DFT-r2SCAN gives monoclinic K₂TlF₃ (space group C2/m) a unit cell volume (Z = 4) of 473.3 Å³.

vdW-DF3-opt2 gives trigonal ZrNb₂MoS₈ (space group P3m1) a cell volume (Z = 1) of 235.3 Å³ and a volume per atom of 19.61 Å³.

r2SCAN+U gives rhombohedral Bi₂FeInO₆ (space group R3) a unit cell volume (hexagonal axes, Z = 3) of 406.2 Å³.

SCAN gives ScGaB2N4 (space group P-42m) a volume of the unit cell of 71.82 Å³ and a number of formula units Z of 1.

SevenNet-0+D3(BJ) (machine-learned potential) gives orthorhombic Sn₅ZnO₆ (space group Pmm2) a unit cell volume of 196.2 Å³ and a number of formula units Z of 1.

DFT-r2SCAN predicts that monoclinic Sc₂Zr₂N₃ (space group C2/m) has a unit cell volume of 189.5 Å³ and a number of atoms in the cell of 14.

r2SCAN+rVV10 gives monoclinic NaLi₁₀Ca₄NbSi₄S₂₀ (space group C2) a volume of the unit cell (80 atoms) of 1566 Å³.

DFT-r2SCAN gives Y2SiO4S (space group Pbcm) a volume of the unit cell (Z = 4) of 447.4 Å³.

r2SCAN+D3(BJ) predicts that triclinic C₁₀H₆S₂ (space group P-1) has a volume of the unit cell (36 atoms) of 399.8 Å³.

DFT-PBE gives trigonal Nb₃W₂Mo (space group P3m1) a volume of the conventional unit cell of 101.1 Å³, a number of formula units Z of 1 and a volume per atom of 16.85 Å³.

revPBE gives rhombohedral CaHfO₂F₂ (space group R3m) a volume of the unit cell (hexagonal axes) of 232.2 Å³ and a number of atoms in the cell of 18.

DFT-HSE06 gives orthorhombic SrNb₂O₆ (space group Pmm2) a unit cell volume (Z = 1) of 122.9 Å³ and a volume per atom of 13.66 Å³.